DFT results

Compound; Space group; Theory; Cohesive energy of the solid [eV atom⁻¹]; ρ [g/cc]; Formation energy with SOC [eV atom⁻¹]
rhombohedral NpY3K3S8; R-3m; r2SCAN+rVV10; 5.13; 3.57; -2.122